First-principles data

[r²SCAN] CaPdBN(001) (P4/nmm), top layer CaN, then B: surface energy = 0.92 J m-2
[r²SCAN] YHf3N (Pm-3m), (111) surface: surface energy = 1.29 J m-2
[r²SCAN] CaGdPt4(331) (F-43m): surface energy = 1.51 J m-2
[HISS+SOC] Cs2Ga2As2O(110) (C2/m), 11.4 Å thick (remark: doubtful: it includes the strain energy of another functional's geometry): surface energy = 0.33 J m-2
[r²SCAN] Nb6VGe(100) (Pm-3): surface energy = 2.31 J m-2
[r²SCAN] CaBe2N2(001) (I4/mcm) (remark: may be polar): surface energy = 2.12 J m-2
[r²SCAN] CrMn2Al(110) (P4/mmm), 4.0 Å thick (remark: doubtful: it includes the strain energy of another functional's geometry): surface energy = 1.43 J m-2
[LDA] AgZnGa (P3m1), (11-20) surface, 8.8 Å film (remark: doubtful: it includes the strain energy of another functional's geometry): surface energy = 0.95 J m-2
[r²SCAN] MnFe3Si4(2-1-13) (R3): surface energy = 2.08 J m-2
[r²SCAN] Rh2MnSi (Fm-3m), (331) surface: surface energy = 1.87 J m-2
[r²SCAN] Nb6Mo5Os(112) (Immm): surface energy = 3.11 J m-2
[r²SCAN] ScCrC2(10-10) (P63/mmc), top layer Cr (out of CrC2), then 2 C (out of CrC2) and 2 Sc: surface energy = 1.93 J m-2